Compound, Symmetry, Functional, Result
CrGd₂SiO₈, I4̄m2, hybrid DFT (HSE06), computed smallest direct gap 2.30 eV
Bi₃SnPt₄Ba₂, P4̄m2, r2SCAN+rVV10, average Ba Bader charge 1.31 e; average Pt Bader charge -1.02 e; average Sn Bader charge 0.45 e; average Bi Bader charge 0.34 e